DFT results

SevenNet-0 (machine-learned potential) gives FeNiB2 (I-4m2, No. 119) a unit cell volume (16 atoms) of 128.8 Å³.